Simulation summary

| crystal | symmetry | theory | remark | result |
|---|---|---|---|---|
| BiVO3 | R3m | PBEsol | - | unit-cell volume (hexagonal axes) 183.6 Å³; number of formula units Z 3 |
| Cs$_6$As$_2$Se$_7$ | P2$_1$, #4 | HSE06+D3 | - | unit-cell volume (Z = 2) 1143 Å³; volume per atom 38.11 Å³ |
| diamond-cubic Ge | Fd$\bar{3}$m, #227 | PET-OMat-S (machine-learned potential) | - | unit-cell volume 191.9 Å³; number of atoms in the cell 8 |
| Mg$_2$HgSTe$_2$ | P3m1, #156 | PBEsol | doubtful | unit-cell volume 180.3 Å³; number of formula units Z 1 |
| CaPtGe | P$\bar{6}$2m, #189 | r²SCAN | - | unit-cell volume (Z = 3) 175.1 Å³; volume per atom 19.46 Å³ |
| CdHg3Ge2Te8 | C2 | r²SCAN | - | unit-cell volume (28 atoms) 987.8 Å³ |
| Mg4La2PtLi | Pm | r²SCAN | - | unit-cell volume (8 atoms) 197.0 Å³; volume per atom 24.62 Å³ |
| TiTaMo | C2/m, #12 | r²SCAN | - | unit-cell volume (Z = 4) 200.4 Å³; volume per atom 16.70 Å³ |
| Nb$_2$HgZn$_2$Al$_2$Si$_2$ | I4/mmm, #139 | r²SCAN | - | unit-cell volume (Z = 2) 293.0 Å³ |
| Ni | Pm-3n | PBEsol | - | unit-cell volume (8 atoms) 85.02 Å³ |
| CaMgSe2 | R3m | PBEsol | - | unit-cell volume (hexagonal axes, Z = 3) 274.1 Å³ |
| Hf$_3$TaSiGe | Aem2, #39 | HISS | - | unit-cell volume (24 atoms) 432.9 Å³ |
| Se$_2$Te | C2, #5 | LDA | - | unit-cell volume (6 atoms) 151.4 Å³ |
| Ti$_3$Os | Immm, #71 | PBEsol | - | unit-cell volume 122.5 Å³; number of formula units Z 2 |
| ScAlN$_2$ | P4/mmm, #123 | PBE | - | unit-cell volume 40.88 Å³; number of formula units Z 1 |
| BaLa$_2$PbO$_6$ | R$\bar{3}$, #148 | HSE06 | - | unit-cell volume (hexagonal axes) 533.9 Å³; number of formula units Z 3 |
| Li$_2$PdH$_2$ | I4/mmm, #139 | vdW-DF-cx | - | unit-cell volume (Z = 2) 97.90 Å³ |
| Mg$_3$CdSe$_4$ | R$\bar{3}$m, #166 | r²SCAN | - | unit-cell volume (hexagonal axes) 506.4 Å³; number of formula units Z 3 |
| Cd$_3$Zn$_3$S$_4$Te$_2$ | P3m1, #156 | Stillinger-Weber (force field) | - | unit-cell volume (Z = 1) 300.9 Å³ |
| Sn$_2$TeSe | R$\bar{3}$m, #166 | r²SCAN | - | unit-cell volume (hexagonal axes) 356.3 Å³; number of atoms in the cell 12; volume per atom 29.69 Å³ |
| PrPt | Pnma, #62 | B3LYP | - | unit-cell volume 206.6 Å³; number of atoms in the cell 8; volume per atom 25.82 Å³ |
| MgSc$_2$NbN$_4$ | P2/m, #10 | r²SCAN | - | unit-cell volume 86.56 Å³; number of atoms in the cell 8 |
| PbF$_2$ | P4$_2$/mnm, #136 | PBEsol | - | unit-cell volume (Z = 2) 121.7 Å³; volume per atom 20.29 Å³ |
| Ni$_2$Cu$_7$Sn$_3$ | Imm2, #44 | HSE06 | - | unit-cell volume 333.9 Å³; number of atoms in the cell 24 |
| U$_2$Ta | P6/mmm, #191 | r²SCAN | - | unit-cell volume 57.42 Å³; number of atoms in the cell 3 |
| W$_2$N | P6$_3$/mmc, #194 | r²SCAN | - | unit-cell volume 72.66 Å³; number of atoms in the cell 6; volume per atom 12.11 Å³ |
| NaBr$_2$F | P4/mmm, #123 | r²SCAN+D4 | - | unit-cell volume 93.35 Å³; number of atoms in the cell 4 |
| AlB2-type TiB2 | P6/mmm | PBEsol | - | unit-cell volume (3 atoms) 25.11 Å³ |
| In$_4$Bi$_3$P | P$\bar{4}$3m, #215 | r²SCAN | - | unit-cell volume (Z = 1) 279.7 Å³ |
| AgAlSe$_2$ | P4$_2$/m, #84 | r²SCAN | - | unit-cell volume (Z = 2) 239.4 Å³ |
| Mg$_3$Au | P6$_3$cm, #185 | r²SCAN | - | unit-cell volume (24 atoms) 477.1 Å³ |
| half-Heusler TaIrSn | - | PET-OMat-S (machine-learned potential) | - | unit-cell volume 241.7 Å³; number of formula units Z 4; volume per atom 20.14 Å³ |